compound, space group, functional, result
hexagonal Co3In2Sn, P6/mmm, PBEsol, volumetric mass density 8.76 g/cm^3; N(E_F) 1.75 per eV per atom
tetragonal Ba2US6, P42/nmc, PBE, max. atomic moment 1.81 μB; magnetic polarization J 0.10 T; absolute value of the spin polarization at E_F 92 %; FM stabilisation energy against the most favourable competing order 1 meV per magnetic atom